Calculated properties

crystal; symmetry; method; result
BaHf(BO3)2; No. 11; DFT (PBE); "volume of the conventional unit cell 249.8 Å³; number of atoms in the cell 20; volume per atom 12.49 Å³"
Th3Si5Te; No. 40; r2SCAN+rVV10; "volume of the conventional unit cell 830.9 Å³; number of atoms in the cell 36; volume per atom 23.08 Å³"
YRuSn2; No. 63; DFT (PBEsol); volume of the conventional unit cell (16 atoms) 337.8 Å³
CaPtSi2; No. 63; r2SCAN meta-GGA; "volume of the conventional unit cell 297.9 Å³; number of formula units Z 4"
PdPtSi2; No. 31; r2SCAN+rVV10+SOC; "volume of the conventional unit cell 118.2 Å³; number of formula units Z 2"
HfTiP; No. 129; DFT (PBEsol); volume of the conventional unit cell (6 atoms) 93.59 Å³
Ga2Sn2S5; No. 33; r2SCANh; volume of the conventional unit cell (Z = 4) 870.1 Å³
rhombohedral TbOF; -; r2SCAN meta-GGA; "volume of the conventional unit cell (hexagonal axes, Z = 6) 239.0 Å³; volume per atom 13.28 Å³"
GeBi2Te4; R3m; r2SCAN+rVV10; volume of the conventional unit cell (hexagonal axes, Z = 3) 695.7 Å³
BeCd3Se4; No. 121; HSE06 hybrid DFT; "volume of the conventional unit cell 406.5 Å³; number of formula units Z 2"
Sr2Th4H13; No. 47; r2SCAN meta-GGA; volume of the conventional unit cell (19 atoms) 254.4 Å³
NaCuNb2O6; No. 146; DFT (PBEsol); "volume of the conventional unit cell (hexagonal axes) 339.9 Å³; number of formula units Z 3"
ZnHgSeTe; No. 156; SevenNet-0 (machine-learned potential); "volume of the conventional unit cell 120.8 Å³; number of atoms in the cell 4"
WMoS2Se2; No. 8; MACE-MPA-0+D3(BJ) (machine-learned potential); "volume of the conventional unit cell 460.3 Å³; number of formula units Z 4"
In4SnC2Te; No. 187; r2SCAN meta-GGA; "volume of the conventional unit cell 161.3 Å³; number of atoms in the cell 8"
zircon-type tantalum borate; -; r2SCAN meta-GGA; "volume of the conventional unit cell (Z = 4) 212.2 Å³; volume per atom 8.840 Å³"
CdGa4Sb4Se; No. 160; PET-MAD-S 1.6 (machine-learned potential); volume of the conventional unit cell (hexagonal axes, 30 atoms) 867.8 Å³
LaCrN2; No. 152; DFT (PBEsol); volume of the conventional unit cell (12 atoms) 168.2 Å³
strontium stannate; No. 167; r2SCAN meta-GGA; "volume of the conventional unit cell (hexagonal axes) 400.3 Å³; number of formula units Z 6"
Cs4Sb2I3Cl9; No. 99; HSEsol; "volume of the conventional unit cell 627.7 Å³; number of formula units Z 1"
Ru2PtCuAl2; No. 5; SOGGA11; volume of the conventional unit cell (12 atoms) 168.0 Å³
Y2Cr2S5; No. 55; r2SCAN+rVV10; "volume of the conventional unit cell (36 atoms) 714.2 Å³; volume per atom 19.84 Å³"
AuTi2As3; No. 115; OFR2; "volume of the conventional unit cell 102.5 Å³; number of atoms in the cell 6"
filled skutterudite LaOs4Sb12; -; optB88-vdW; "volume of the conventional unit cell (Z = 2) 841.8 Å³; volume per atom 24.76 Å³"
SnSi7C3Ge5; No. 160; DFT (PBEsol); volume of the conventional unit cell (hexagonal axes, Z = 3) 843.3 Å³
LuGaTeO6; No. 149; HSE06 hybrid DFT; volume of the conventional unit cell (Z = 1) 107.3 Å³
BaGaAlTe4; No. 125; r2SCAN+D3(BJ)-ATM; "volume of the conventional unit cell 490.2 Å³; number of formula units Z 2; volume per atom 35.01 Å³"
Zn2Cd3S3Se2; No. 160; r2SCAN meta-GGA; "volume of the conventional unit cell (hexagonal axes) 729.0 Å³; number of atoms in the cell 30; volume per atom 24.30 Å³"
In3PAsSb; No. 156; rev-vdW-DF2; "volume of the conventional unit cell (6 atoms) 184.0 Å³; volume per atom 30.67 Å³"
sodium hexafluorohafnate; No. 150; r2SCAN meta-GGA; "volume of the conventional unit cell (Z = 3) 394.2 Å³; volume per atom 14.60 Å³"
CsRbBi2O5; P1; DFT (PBEsol); "volume of the conventional unit cell 204.1 Å³; number of atoms in the cell 9"
Ta3NbV; No. 12; PET-OMat-S (machine-learned potential); "volume of the conventional unit cell 348.3 Å³; number of atoms in the cell 20"